Within r2SCAN, a substitutional Au impurity at the Al site in glassy AlN (atomic ratio Al:N = 50:50) (average over sites) (remark: the same calculation in HSE06 failed its lab check in oxides; a learned potential made the glass) is found to have a transition level above valence band (+1/0) of 0.10 eV, a transition level above valence band (0/-1) of 0.79 eV, a transition level above valence band (-1/-2) of 1.19 eV and a transition level above valence band (0/-2) of 0.99 eV. Within r2SCAN, La2AuAl7 (#115) is found to have a plasma frequency of 2.12 eV, a rms Fermi velocity of 3.90 ×10⁵ m/s, a resistivity times mean free path of 47.0 ×10⁻¹⁶ Ω m², a lowest plasma frequency of 1.73 eV, a highest plasma frequency of 2.29 eV and a resistivity times mean free path along best axis of 40.8 ×10⁻¹⁶ Ω m². HfZrTi (#194) was studied in r2SCAN, where its sizes of spin moments (with spin-orbit coupling, Ti) equals 0.42 μB. Within HSE06, C6O3N6 (#176) is found to have a calculated least direct gap of 3.56 eV and a calculated band gap with spin-orbit coupling of 3.55 eV. Within r2SCAN, Ho5Si3B (#193) is found to have a mean Bader charge (Ho) of 1.47 e, a mean Bader charge (Si) of -1.90 e and a mean Bader charge (B) of -1.66 e. Within PBEsol, InMnVF6 (#149) (uniaxial strain ∥ [11-20]: -3.6%) is found to have a volume of 16.3 Å³/atom. LaAg2SnSi (#107) was studied in r2SCAN, where its width of hyperbolic range equals 0.00 eV and its mean interband ε2 from 800 to 2500 nm equals 28. Mn(SCN)2·4H2O (#14) was studied in r²SCAN+rVV10 shifted to the HSE06 gap, where its onset of direct absorption at 1 per μm equals 5.10 eV, its calculated onset above band gap equals 0.10 eV, its onset of direct absorption at 10 per μm equals 6.36 eV, its direct absorption at 589 nm equals 0.00 per μm and its efficiency of an ideal solar cell 0.5 μm thick by direct absorption equals 0.0 %. V11Mn (#71) was studied in r2SCAN, where its density of states within about 0.4 eV of the Fermi level equals 1.392 states/eV per atom, its shear modulus (Hill average) equals 34.25 GPa, its Young's modulus (Hill average) equals 97.26 GPa, its Poisson's ratio (Hill average) equals 0.420, its longitudinal speed of sound in a polycrystal equals 6.143 km/s and its transverse speed of sound in a polycrystal equals 2.282 km/s. C15 Laves phase BaPd2 (#227) was studied in r2SCAN, where its superconducting temperature at other mu star (0.10) equals 0.00 K and its superconducting temperature at other mu star (0.16) equals 0.00 K. Within DSH, a substitutional Sb impurity at the Mg site in Li2CaMgCl6 (#146) (1 out of 4) is found to have a calculated gap between filled and empty levels of 3.921 eV, a net spin moment of the cell of 1 μB and a largest spin moment on one atom of 0.657 μB. CuAu2In (#123) was studied in SCAN, where its density of states within about 0.2 eV of the Fermi level equals 0.275 states/eV per atom and its mean Fermi velocity equals 11.89 10⁵ m/s. Within r2SCAN, Mg4Pd3Pt2 (#164) is found to have an absorption of a small sphere in water (400 to 700 nm) of 24 μm²/μm³ and an absorption of a small sphere in water (700 to 1350 nm) of 4.4 μm²/μm³. Within r²SCAN with HSE06 band edges, an O self-interstitial in Nb2O2(Se2O5)(SeO3)2 (#7) (at the chemical potential limit most favorable to the defect) (remark: further charges may be stable) is found to have a formation energy with Fermi level in mid gap of 1.81 eV. Within r2SCAN, TbDyCu2O4 (#164) is found to have a distance to the next valence band of 0.00 eV. Mg3WO6 (R3) was studied in B1WC, where its calculated band gap equals 4.79 eV.